DFT results

| compound | space group | case | theory | remark | result |
|---|---|---|---|---|---|
| BaZrO₃ (barium zirconate) | I4/mcm, #140 | vacant O site (Va_O), crystallographic site 4a located at 0, 0, 0.25 | DD-RSH-CAM | further charges may be stable | transition level above valence band (+2/+1) 4.05 eV; transition level below conduction band (+2/+1) 1.77 eV; transition level above valence band (+1/0) 4.91 eV; transition level below conduction band (+1/0) 0.92 eV |
| BiGaIn₂S₆ | P2₁/m, #11 | Sn substitutional on Bi (Sn_Bi) | DD-RSH-CAM | further charges may be stable | transition level above valence band (+1/-1) 1.23 eV; transition level below conduction band (+1/-1) 1.77 eV |
| CN₂OSr₂ | R3̄m, #166 | H at an interstitial site (Hᵢ) | DD-RSH-CAM | - | transition level above valence band (+1/-1) 4.05 eV; transition level below conduction band (+1/-1) 2.34 eV |
| AlGaSb₂ | I4̄2d, #122 | Mg substitutional on Ga (Mg_Ga) | DFT-HSE06 | - | transition level above valence band (0/-1) 0.02 eV; transition level below conduction band (0/-1) 1.39 eV |